DFT results

Q: What does PBEsol give for CdCu3Ti8 (space group C2/m)?
A: The unit cell volume is 373.7 Å³, the number of atoms in the cell is 24 and the volume per atom is 15.57 Å³.

Task: estimate the r2SCAN result for CuF7Na2Sr (space group Cmmm).
Answer: unit cell volume 296.8 Å³ and number of formula units Z 2

Task: estimate the WC result for hexagonal lithium antimonide.
Answer: unit cell volume 157.8 Å³, number of atoms in the cell 8 and volume per atom 19.72 Å³

Task: estimate the revTPSS result for AgCuGe2Sr (space group I-4m2).
Answer: unit cell volume 191.7 Å³ and number of atoms in the cell 10

Q: What does r²SCAN+rVV10 give for NaLiS (space group P4/nmm)?
A: The unit cell volume (6 atoms) is 103.3 Å³.

Task: estimate the r2SCAN result for Al2ErGa2 (space group I4/mmm).
Answer: unit cell volume 185.0 Å³ and number of atoms in the cell 10

Q: What does LDA give for GeSi2 (space group C2/m)?
A: The unit cell volume (24 atoms) is 485.2 Å³.

Task: estimate the PET-OMat-S (machine-learned potential) result for CdCu2GeSeTe3 (space group Cm).
Answer: unit cell volume (Z = 2) 448.1 Å³ and volume per atom 28.01 Å³

Q: What does PBE+D3(BJ)-ATM give for CHfN2Ti2 (space group C2)?
A: The unit cell volume is 124.7 Å³ and the number of formula units Z is 2.

Q: What does LAK give for RuSnTiZn (space group I-4m2)?
A: The unit cell volume is 131.7 Å³ and the number of formula units Z is 2.

Q: What does r2SCAN give for Mg3Pd12Y (space group P4/mmm)?
A: The unit cell volume (16 atoms) is 251.4 Å³ and the volume per atom is 15.71 Å³.

Q: What does PBEsol give for Cu2GeSiZr (space group Cmcm) (remark: doubtful: it relaxed to a cell whose proportions differ from the given one's by over 8%)?
A: The unit cell volume (20 atoms) is 291.5 Å³.